First-principles data

PBE+U predicts that CrF2 (chromium fluoride) in P2_1/c, No. 14 has a cell volume (Z = 2) of 82.44 Å³.

DFT-PBE predicts that BiSc2F9 in Cmmm has a cell volume of 463.7 Å³ and a number of atoms in the cell of 24.

PBE+D3(BJ) predicts that VSnTe4 (vanadium tin telluride) in P2/m, No. 10 has a unit-cell volume of 165.0 Å³, a number of atoms in the cell of 6 and a volume per atom of 27.50 Å³.

r2SCAN+U predicts that Rb4CuCd3F12 (rubidium copper cadmium fluoride) in I4/mmm, No. 139 has a unit-cell volume of 653.2 Å³ and a number of atoms in the cell of 40.

DFT (r2SCAN) predicts that Ni3PbBiS2 (nickel lead bismuth sulfide) in R-3m, No. 166 has a volume of the unit cell (hexagonal axes) of 371.1 Å³ and a number of atoms in the cell of 21.

rSCAN gives intermetallic Al3Pt in Pm-3m, No. 221 a unit cell volume (4 atoms) of 59.18 Å³.

DFT-PBEsol gives Ta2Nb in I4/mmm a conventional cell volume of 105.7 Å³ and a number of atoms in the cell of 6.

DFT (r2SCAN) gives Y2WCoSi2C in Cm a volume of the conventional unit cell of 231.4 Å³ and a number of atoms in the cell of 14.

DFT-PBEsol gives CoSi2 (cobalt silicide) in I4/mmm, No. 139 a unit cell volume (6 atoms) of 70.22 Å³.

PET-OMat-S (machine-learned potential) gives zincblende GaN in F-43m, No. 216 a cell volume V (Z = 4) of 94.06 Å³ and a volume per atom of 11.76 Å³.

DFT (r2SCAN) predicts that intermetallic ScIr2In in Fm-3m, No. 225 has a unit cell volume of 264.2 Å³ and a number of formula units Z of 4.

DFT (r2SCAN) gives MgAg2SnSe4 (magnesium silver tin selenide) in P-42m, No. 111 a volume of the unit cell of 219.1 Å³ and a number of atoms in the cell of 8.

PET-OMAD-S (machine-learned potential) gives intermetallic Cu4In in I4/m, No. 87 a unit cell volume of 131.7 Å³ and a number of atoms in the cell of 10.

DFT (r2SCAN) gives dhcp Al in P63/mmc a volume of the conventional unit cell (4 atoms) of 63.62 Å³.

hybrid DFT (HSE06) gives NaCaScF6 (sodium calcium scandium fluoride) in P3, No. 143 a cell volume of 102.1 Å³ and a number of atoms in the cell of 9.

hybrid DFT (HSE06) gives Sr2TaNbO7 (strontium tantalum niobium oxide) in Cm, No. 8 a unit cell volume (22 atoms) of 391.5 Å³.